With r²SCAN, we obtain for the 57Fe Mössbauer spectrum of FeAl6 (space group Cmcm) an isomer shift at Fe nuclei relative to bcc Fe of 0.17 mm/s, a Mössbauer quadrupole splitting of iron of 0.35 mm/s, a Fe-site V_zz of 2.12 ×10²¹ V/m² and a η of the EFG at Fe of 0.10.
Calculations on the 57Fe Mössbauer spectrum of LiMoFeAl (space group F-43m) with r²SCAN yield an isomer shift at Fe nuclei relative to bcc Fe of -0.23 mm/s and a Mössbauer quadrupole splitting of iron of 0.00 mm/s.
With r²SCAN, we obtain for the 57Fe nuclear gamma resonance (NGR) spectrum of FePTe (space group P2_1/c) an isomer shift at Fe nuclei relative to bcc Fe of 0.20 mm/s, a Mössbauer quadrupole splitting of iron of 0.73 mm/s, a Fe-site V_zz of 4.02 ×10²¹ V/m² and a η of the EFG at Fe of 0.74.
With r²SCAN, we obtain for the 57Fe nuclear gamma resonance (NGR) spectrum of BeFeSi (space group Fdd2) an isomer shift at Fe nuclei relative to bcc Fe of 0.16 mm/s, a Mössbauer quadrupole splitting of iron of -0.65 mm/s, a Fe-site V_zz of -3.74 ×10²¹ V/m² and a η of the EFG at Fe of 0.50.